Simulation summary

Within hybrid DFT (HSE06), Cd₇CaO₈ (P6̄m2, No. 187) is found to have a computed band gap of 1.34 eV. Within the study of a defect (r²SCAN, against HSE06's band edges), interstitial Cu in Ca4AlTaO8 (P21/c) is found to have a defect's formation energy in mid-gap, under the growth that favours it of 2.51 eV and a mid-gap cost of interstitial Cu from its element of 2.51 eV.